{"compound": "Mg2Pb4S3Se3", "space_group": "Cm", "method": "DFT-HSE06", "remark": "without LO-TO splitting", "maximum zone-center phonon frequency (no LO-TO splitting) [cm^-1]": 261}
{"compound": "Ta5Nb6Pt", "space_group": "Immm", "method": "DFT-r2SCAN", "450 nm reflectance [%]": 54, "550 nm reflectance [%]": 60, "633 nm reflectance [%]": 63, "650 nm reflectance [%]": 63}
{"compound": "Sc6Zn5Al", "space_group": "Cmmm", "method": "DFT-r2SCAN", "volume [Å^3/atom]": 18.6}
{"compound": "BaLaIn4", "space_group": "F-43m", "method": "DFT-r2SCAN", "C_abs/V of a small sphere in water (400–700 nm) [μm²/μm³]": 14, "C_abs/V of a small sphere in water (700–1350 nm) [μm²/μm³]": 4.6}
{"compound": "Pu4Sn3O4", "space_group": "I4/mmm", "method": "DFT-r2SCAN", "electric field gradient Vzz at O [×10²¹ V/m²]": -1.00, "quadrupole asymmetry parameter for oxygen": 0.27, "absolute value of the nuclear quadrupole coupling constant of oxygen [MHz]": 0.621, "highest nuclear quadrupole resonance frequency of oxygen [MHz]": 0.184}
{"compound": "K3NaTl2Cl6", "space_group": "C2/m", "method": "DFT-HSE06", "theoretical bandgap energy [eV]": 4.80}
{"compound": "Al7P2Sb5", "space_group": "R3m", "system": "on the lattice of Ga7P2Sb5", "method": "WC", "theoretical bandgap energy [eV]": 0.27}
{"compound": "CsGaCl4", "space_group": "Pnma", "system": "(001) slab, Cl termination above Cl and CsCl2, from the bulk band edges", "method": "r²SCAN+rVV10", "valence band maximum below the vacuum level [eV]": 8.17}
{"compound": "PbVO3", "space_group": "P4mm", "system": "temperature: 300, mass of: Pb, mass: 50.9", "method": "Boltzmann equation in r²SCAN+U, with Pb's mass set to 50.9", "remark": "without scattering by spins", "κ_lat,b(300 K) from r²SCAN+U BTE calculations with the mass of one atomic species changed [W/m·K]": 15.20, "c-axis lattice thermal conductivity at 300 K from the Boltzmann transport equation in r2SCAN+U with the atomic mass of one element modified [W/m·K]": 7.04}
{"compound": "2H-MoS2", "space_group": "P6_3/mmc", "measured": "linear thermal expansion coefficient 5.84 10⁻⁶/K (hexagonal, polycrystal, 300 to 810 K, pellet, 95% dense)", "method": "r²SCAN+rVV10", "average linear thermal expansion coefficient at 300 K [ppm/°C]": 6.7, "average linear thermal expansion coefficient between 300 and 1000 K [ppm/°C]": 7.4, "αL (full QHA, 300 K) [ppm/°C]": 7.0, "Gruneisen constant at 300 K": 0.36, "isochoric temperature derivative of pressure at 300 K [MPa/K]": 0.68, "zero-point lattice expansion ΔV/V [% of volume]": 0.39}
{"compound": "ZrTiAg", "space_group": "P4/nmm", "system": "(100) slab, 10.4 Å film", "method": "DFT (LDA)", "average DOS within approximately ±0.2 eV of the Fermi level [states/eV per atom]": 1.237}
{"compound": "BaMg2Rh", "space_group": "Cmcm", "method": "DFT-r2SCAN", "C_abs/V of a small sphere in water (400–700 nm) [μm²/μm³]": 24, "C_abs/V of a small sphere in water (700–1350 nm) [μm²/μm³]": 6.6}
{"compound": "Y2Co2Ag", "space_group": "Cmmm", "method": "DFT-r2SCAN", "g(EF) [per eV per atom]": 0.38}
{"compound": "Na4WO5", "space_group": "P21/c", "method": "DFT-r2SCAN", "theoretical bandgap energy [eV]": 4.02}
{"compound": "La2OSeF2", "space_group": "R-3m", "system": "holes", "method": "HSE06 + spin-orbit coupling", "Seebeck coefficient at 300 K and a carrier concentration of 1e+18 cm⁻³ [μV/K]": 522, "Seebeck coefficient at 300 K and a carrier concentration of 1e+19 cm⁻³ [μV/K]": 325, "Seebeck coefficient at 300 K and a carrier concentration of 1e+20 cm⁻³ [μV/K]": 144, "Seebeck coefficient at 300 K and a carrier concentration of 1e+21 cm⁻³ [μV/K]": 39}
{"compound": "ThNI", "system": "Br substituting for I in a sheet, 12.5% Br", "method": "r²SCAN+rVV10", "electron affinity (EA) [eV]": 3.06}
{"compound": "HfTiSb", "space_group": "I4/mmm", "method": "DFT-r2SCAN", "bulk modulus B0 [GPa]": 128}
{"compound": "Sr2SiSe5", "space_group": "Cm", "system": "on the lattice of Ba2SiSe5", "method": "DFT-HSE06", "theoretical Eg (direct) [eV]": 2.235}
{"compound": "NbVCl6", "space_group": "P-31m", "method": "r²SCAN+U+rVV10", "average electron effective mass [mₑ]": 5.80}
{"compound": "TaOI2Br", "space_group": "C2/m", "method": "HSE06+D3", "volume [Å^3/atom]": 28.1}
{"compound": "Li2CdSiTe4", "space_group": "I-42m", "system": "-2.25% uniaxial strain along [001]", "method": "DFT-r2SCAN", "theoretical Eg (direct) [eV]": 1.649}
{"compound": "Li5US5", "space_group": "C2/m", "method": "DFT-r2SCAN", "U-site μ_spin magnitude (incl. SOC) [Bohr magnetons]": 1.08}
{"compound": "Zr4Cu2In5", "space_group": "P2/m", "method": "DFT-r2SCAN", "ħω_p (intraband, unscreened) [eV]": 2.93, "minimum unscreened ħω_p over polarizations [eV]": 1.90, "lowest plasmon excitation energy [eV]": 14.05, "percentage of solar radiation absorbed by an opaque slab [%]": 45, "luminous transmittance T_lum for a 10 nm thin film [%]": 21, "spectral extent of optical hyperbolicity [eV]": 0.00}
{"compound": "Ba4TiRu3O12", "space_group": "R-3m", "system": "(01-12) slab, BaO2 termination above O, from the bulk band edges", "method": "DFT-r2SCAN", "surface electron affinity (EA) [eV]": 3.56}
{"compound": "CaSc2Te4", "space_group": "P2/m", "system": "electrons", "method": "HSE06 + spin-orbit coupling", "Seebeck coefficient at 600 K and a carrier concentration of 1e+18 cm⁻³ [μV/K]": -528, "Seebeck coefficient at 600 K and a carrier concentration of 1e+19 cm⁻³ [μV/K]": -363, "Seebeck coefficient at 600 K and a carrier concentration of 1e+20 cm⁻³ [μV/K]": -188, "Seebeck coefficient at 600 K and a carrier concentration of 1e+21 cm⁻³ [μV/K]": -70}
{"compound": "SiPN3", "space_group": "P2_1", "method": "DFT-r2SCAN", "remark": "signs depend on the cell's orientation", "piezoelectric stress constant (e14) [C/m2]": -0.07, "piezoelectric stress constant (e16) [C/m2]": 0.09, "piezoelectric stress constant (e21) [C/m2]": -0.03, "piezoelectric stress constant (e22) [C/m2]": -0.07, "piezoelectric stress constant (e23) [C/m2]": -0.43, "piezoelectric stress constant (e25) [C/m2]": 0.01}
{"compound": "MoBr3", "space_group": "C2/m", "system": "on the lattice of MoCl3", "method": "PBEsol+DMFT", "theoretical bandgap energy [eV]": 0.00}
{"compound": "Cr2AlC(0001)/SrZrN2(10-14)", "method": "r²SCAN+rVV10 with HSE06 band edges", "remark": "this method failed a lab check: a barrier's change between two metals on one substrate", "n-type Schottky barrier [eV]": -0.27, "p-type Schottky barrier [eV]": 1.42}
{"compound": "Bi3AsS6", "space_group": "Cmc2_1", "method": "r²SCAN shifted to the HSE06 gap + spin-orbit coupling", "theoretical E_onset − Eg [eV]": 0.06, "E_onset (direct absorption, α = 10/μm) [eV]": 1.75, "coefficient of direct absorption for 589 nm light [per μm]": 24, "ideal PCE at 0.5 μm absorber thickness (direct transitions only) [%]": 30.0}
{"compound": "TiRu3O8", "space_group": "Immm", "method": "DFT-r2SCAN", "remark": "the magnetic order is undecided", "net spin moment [μB/atom]": 0.00}
{"compound": "LaAlNpO6", "space_group": "P-31c", "method": "r²SCAN+U", "theoretical minimum direct energy gap [eV]": 2.64, "theoretical band gap including spin-orbit coupling [eV]": 2.38}
{"compound": "GaAl3SeTe5", "space_group": "Pm", "method": "rVV10", "remark": "without LO-TO splitting", "maximum zone-center phonon frequency (no LO-TO splitting) [cm^-1]": 392}